crystal & symmetry & method & result \\
\hline
CdNi₂O₄ (cadmium nickel oxide) & Fd3̄m & MACE-MPA-0 (machine-learned potential) & unit cell volume 634.4 Å³; number of atoms in the cell 56 \\
Rb₂SrNb₂O₇ (rubidium strontium niobium oxide) & Fmm2 & r²SCAN & unit cell volume 726.7 Å³; number of atoms in the cell 48 \\
KNb₈P₄Se₈ & P6̄m2 & r2SCAN+rVV10 & unit cell volume 474.2 Å³; number of atoms in the cell 21 \\
1T-TaS₂ & - & DFT-LDA & unit cell volume (3 atoms) 53.21 Å³ \\
LiPt6Cd & P4/mmm & GGA-PBEsol & unit cell volume (Z = 1) 119.2 Å³ \\
BiSb3Se6 & Pm & PET-OMAD-S+D3(BJ) (machine-learned potential) & unit cell volume (Z = 1) 252.7 Å³ \\
Hf2ZrGeO8 & Pm & r²SCAN & unit cell volume 230.6 Å³; number of atoms in the cell 12 \\
NiPS₃ & C2/m & rev-vdW-DF2 & unit cell volume (20 atoms) 362.0 Å³ \\
intermetallic Pd₄Au & Immm & SevenNet-0 (machine-learned potential) & unit cell volume (Z = 2) 159.6 Å³ \\
Si3Ge2Sn & I-4m2 & GGA-PBEsol & unit cell volume (Z = 2) 275.7 Å³ \\
CuTeCl & P4₁22 & r2SCAN+rVV10 & unit cell volume (Z = 4) 304.7 Å³; volume per atom 25.39 Å³ \\
intermetallic LaSc₂Ga₃ & P4/mmm & rev-vdW-DF2 & unit cell volume 125.3 Å³; number of formula units Z 1 \\
ZnO (zinc oxide) & P6₃mc & PET-OMAD-S (machine-learned potential) & unit cell volume (Z = 10) 235.9 Å³ \\
intermetallic TiLi₂ & P6₃/mmc & SevenNet-0 (machine-learned potential) & unit cell volume 191.8 Å³; number of atoms in the cell 12 \\
Ag₂CdGeO₃Se & Cm & MACE-MPA-0 (machine-learned potential) & unit cell volume 281.2 Å³; number of formula units Z 2; volume per atom 17.57 Å³ \\
Ba2CdSe2F2 & P-4m2 & GGA-PBEsol & unit cell volume (7 atoms) 169.5 Å³ \\
MoP2 & Cmc21 & GGA-PBEsol & unit cell volume (12 atoms) 172.1 Å³ \\
intermetallic Mn₆NiZnSn & P3m1 & r²SCAN & unit cell volume 132.3 Å³; number of atoms in the cell 9 \\
Nb4C3Bi2 & P-3m1 & r2SCAN+rVV10 & unit cell volume 146.7 Å³; number of formula units Z 1 \\
BiTi₂O₅ (bismuth titanium oxide) & C2/m & r2SCAN+U+rVV10 & unit cell volume (32 atoms) 416.0 Å³ \\
intermetallic Pt₂Cu₃ & P4₂/m & r2SCAN+SOC & unit cell volume 130.8 Å³; number of formula units Z 2; volume per atom 13.08 Å³ \\
PdAuBi8 & C222 & GGA-PBEsol & unit cell volume (Z = 2) 565.4 Å³ \\
Ag₃NbS₃Te & R3m & PET-MAD-S 1.6 (machine-learned potential) & unit cell volume (hexagonal axes) 699.1 Å³; number of atoms in the cell 24 \\
HgMgSeTe & R3m & r²SCAN & unit cell volume (hexagonal axes) 376.4 Å³; number of formula units Z 3 \\
BaSrOsH₆ (barium strontium osmium hydride) & F4̄3m & PET-OMat-S+D3(BJ) (machine-learned potential) & unit cell volume 474.7 Å³; number of atoms in the cell 36 \\
TiTa2Ru4Al & P4/mmm & r²SCAN & unit cell volume 118.2 Å³; number of formula units Z 1 \\
Rb₂PbCl₄ (rubidium lead chloride) & C2/m & WC & unit cell volume (Z = 2) 449.3 Å³ \\
Sn₂S₂TeSe & P3m1 & optB88-vdW & unit cell volume (12 atoms) 324.9 Å³ \\
SrAg₂TeS & Cmcm & GGA-PBEsol & unit cell volume 498.5 Å³; number of atoms in the cell 20 \\
Zr5Ge3 & P63/mcm & r²SCAN & unit cell volume (16 atoms) 317.5 Å³; volume per atom 19.84 Å³ \\
intermetallic La₃Cu₂AuBi₄ & I4̄2d & GGA-PBE & unit cell volume 1074 Å³; number of formula units Z 4; volume per atom 26.85 Å³ \\
ordered Ta₀.₂₅Nb₀.₇₅ & P4/nmm & vdW-DF3-opt1 & unit cell volume 141.0 Å³; number of atoms in the cell 8 \\